DFT results

Within optB88-vdW, cubic GaSb2 (Pa-3, #205) is found to have a volume of the unit cell (Z = 4) of 340.8 Å³.
Within r2SCAN meta-GGA, monoclinic Ag2BaGeSe3S (Cm, #8) is found to have a volume of the unit cell of 417.4 Å³, a number of atoms in the cell of 16 and a volume per atom of 26.09 Å³.